Computed values

When MoO<sub>3</sub> [P6/mmm] is calculated with r2SCAN+SOC, the energy separation of the spin-split valence bands is 0.00 meV, the linear-in-k valence-band spin-splitting parameter is 0.00 eV Å, the magnitude of the conduction-band spin splitting is 0.00 meV and the spin-splitting parameter α of the conduction band is 0.00 eV Å.